| Formula | Symmetry | System | measured | Functional | Remark | Result |
|---|---|---|---|---|---|---|
| MgPb2Bi2(0 1 1) | Cmc2_1 | - | - | r²SCAN+rVV10 | - | E_surf 0.45 J m-2 |
| ZrCo4Rh | F-43m | - | - | DFT (r2SCAN) | - | bare conduction-electron plasma energy Ep 3.09 eV; lowest bulk plasmon energy 9.72 eV; plasmonic quality factor −ε1/ε2 at 633 nm 0.22; solar-weighted absorptance of an optically thick sample 36 %; daylight transmittance of a 10 nm film 20 %; mean imaginary dielectric constant ε₂ due to interband transitions at wavelengths of 800 to 2500 nm 65 |
| ordered GeSe0.75S0.25 | P-1 | - | - | DFT (r2SCAN) | - | hole Fröhlich mass 1.2 m₀; electron effective mass in the Fröhlich model 0.45 m₀ |
| LiMo2SbO8 | C2/c | - | - | DFT (r2SCAN) | - | 2p orbital population per O atom (occupied states) 4.8; normalized first moment of the occupied O 2p projected density of states about the VBM -3.24 eV |
| FePSe | P2_1/c | - | density = 6.2 g/cm³ (arsenopyrite type, 298 K, X-ray density) | DFT (r2SCAN) | - | ρ_calc 6.36 g/cc; formation energy with respect to competing phases 124 meV/atom; cohesive energy Ec 3.79 eV per atom |
| Ni2PtIn | I4/mmm | - | - | DFT (r2SCAN) | - | ε2 at 3 eV excluding the intraband (Drude) term 11; ε2 at 5 eV excluding the intraband (Drude) term 6.6 |
| Heusler TaCo2Ga | - | - | - | PET-OMat-S (machine-learned potential) | - | lowest Γ-point phonon frequency excluding acoustic modes (imaginary reported as negative) 173.5 cm-1 |
| YAgSSe | P21 | - | - | optB88-vdW | - | calculated minimum vertical band gap 1.119 eV |
| Na2W2O7 | Cmc2_1 | - | - | DFT (r2SCAN) | - | largest squared coupling factor of the longitudinal thickness mode 9.2 %; maximum longitudinal piezoelectric stress coefficient 2.18 C m⁻²; maximum e31,f 2.37 C m⁻²; dh 12.1 pC/N; minimum principal converse piezoelectric coefficient d with the field along the polar axis -7.1 pC/N |
| orthorhombic HgO | - | biaxially strained by +1% in the (001) plane | - | rVV10 | - | lowest Γ-point phonon frequency excluding acoustic modes (imaginary reported as negative) 36.58 cm-1 |
| NaPb2O6I | P2_1/c | P(O) (site 1 of 3), on 1 of 24 sublattice sites | - | DFT (LDA) | doubtful: it includes the strain energy of another functional's geometry | substitutional energy 4.81 eV |
| Y12ScC7 | R-3 | - | - | DFT (r2SCAN) | - | distance between the nearest yttrium and carbon atoms 2.40 Å; distance between the nearest scandium and carbon atoms 2.56 Å |
| Y3ScO6 | Cmc2_1 | - | - | DFT (r2SCAN) | - | formation energy per atom -3.81 eV per atom |
| Mg3Pt2Sn | Pmc2_1 | - | - | DFT (r2SCAN) | - | absorption cross section per particle volume (C_abs/V) for a small sphere immersed in water, 400 to 700 nm 21 μm²/μm³; absorption cross section per particle volume (C_abs/V) for a small sphere immersed in water, 700 to 1350 nm 3.3 μm²/μm³ |
| Sc3MgNi4 | R-3m | - | - | DFT (r2SCAN) | - | V/N 15.1 A^3/atom |
| Ba2Pd4AlSn | P-3m1 | - | - | DFT (r2SCAN) | - | bare conduction-electron plasma energy Ep 4.80 eV; lowest principal unscreened plasma frequency 1.08 eV; lowest bulk plasmon energy 9.37 eV; plasmonic quality factor −ε1/ε2 at 633 nm 0.25; solar-weighted absorptance of an optically thick sample 39 %; daylight transmittance of a 10 nm film 47 % |
| YSc3Mg4 | P4/mmm | - | - | DFT (r2SCAN) | - | ρ_calc 2.73 g/cc |
| Nb14MoSn | P4/mmm | - | - | DFT (r2SCAN) | - | bulk modulus B0 175 GPa |
| PrCuCd(11-21) | P-62m | terminated by 2 Cu over 2 Pr and, on the other side, terminated by CuCd over Pr | - | DFT (r2SCAN) | - | mean surface excess energy per unit area 0.98 J m-2; mean tensile surface stress averaged over in-plane directions 0.7 N/m |
| cubic TaN (100)/ZrS (001) stack | - | - | - | r²SCAN+rVV10 | - | work of separation 1.30 J m-2; minimum distance across the interface d_min 2.14 Å; Φ(TaN) − Φ(ZrS) -0.57 eV |
| K2NaUBr8 | P2/m | - | - | r²SCAN+U | - | electron density-of-states effective mass 7.9 m₀; CB effective density of states at room temperature 5.5e+20 cm⁻³; energy separation to the next conduction band of the same spin 0.00 eV; absolute energy difference between the majority- and minority-spin conduction band edges 0.65 eV; effective hole mass 8.6 m₀; density-of-states mass md* for holes 9.2 m₀ |
| Ca2Ge2PAs3 | C2 | - | - | PET-OMAD-S (machine-learned potential) | - | V/N 24.4 A^3/atom |
| Hf3Fe2Au | P4/mmm | - | - | DFT (r2SCAN) | - | 5d orbital population per Hf atom (occupied states) 3.1; occupied Hf 5d band centre relative to EF -2.37 eV; 3d orbital population per Fe atom (occupied states) 6.9; occupied Fe 3d band centre relative to EF -1.73 eV; 5d orbital population per Au atom (occupied states) 9.5; occupied Au 5d band centre relative to EF -5.46 eV |
| CsDyMnCl6 | P312 | - | - | r²SCAN+U+rVV10 | 4f levels left out | hull distance 45 meV/atom; ρ_calc 3.12 g/cc; total magnetization excluding 4f moments 5 μB per formula unit |